First-principles data

DFT (PBEsol) predicts that UFeAl (space group P-62m) has a unit-cell volume of 141.7 Å³ and a number of formula units Z of 3.

SevenNet-0 (machine-learned potential) gives Na2Sn2O3 (space group R-3m) a unit-cell volume (hexagonal axes) of 389.9 Å³ and a number of atoms in the cell of 21.

SCAN+rVV10 gives NbTi3C4 (space group Cmmm) a unit-cell volume (16 atoms) of 165.8 Å³ and a volume per atom of 10.36 Å³.

r2SCAN+rVV10 gives InGeSe3 (space group P-31m) a unit-cell volume (10 atoms) of 256.1 Å³.